DFT results

Formula  Symmetry  Method  Remark  E_form [eV/atom]
Ba2CaTc2N6  C2/m  r²SCAN  -  -0.76
rhombohedral SrBi2Te4  No. 166  vdW-DF3-opt2  -  -0.63
tetragonal Ca2OTe  No. 122  GGA-PBEsol  -  -2.19
Mn5Si3-type Y5Si3  -  r²SCAN  -  -0.78
C14 Laves phase Mg2Cu3Si  -  TM  doubtful: it includes the strain energy of another functional's geometry  -0.25
orthorhombic TaVMo3  No. 63  r²SCAN  -  -0.12
tetragonal YRh2IrC  No. 123  r²SCAN  -  -0.48
tetragonal ZrTaGa4Al6  No. 121  HSE  -  -0.21